Simulation summary

rev-vdW-DF2 predicts that HfTiS2Se2 in P2/m, No. 10 has a unit cell volume (6 atoms) of 131.2 Å³ and a volume per atom of 21.86 Å³.
mBEEF predicts that CeIrAl4Ga2 in P4/mmm has a unit cell volume (Z = 1) of 144.9 Å³.